Simulation summary

Calculations on tetragonal La$_2$Zn$_5$Al$_3$ intermetallic in P-4m2, No. 115 with DFT (r2SCAN) yield an electronic DOS at the Fermi energy of 0.40 per eV per atom.
Calculations on the (110) facet of monoclinic Cu2 In2 S1 Se3 in C2, No. 5 (top layer Se, then In, from the bulk band edges) with hybrid DFT (HSE06) yield a VBM depth below vacuum of 5.65 eV.
Calculations on RuSi(100) on top of Ba$_2$HfS$_4$(001) with r2SCAN+rVV10 with HSE06 band edges yield a valence-band offset (RuSi minus Ba$_2$HfS$_4$) of 1.34 eV and a conduction-band offset (RuSi minus Ba$_2$HfS$_4$) of 0.41 eV.
With r2SCAN with HSE06 band edges, we obtain for interstitial oxygen (O$_{i}$) in monoclinic barium aluminum niobium oxide BaAlNbO$_5$ in C2/c, No. 15 (in the growth that favours it most) (remark: further charges may be stable) a formation energy ΔE$_f$ with the Fermi level at the center of the bandgap of 1.99 eV.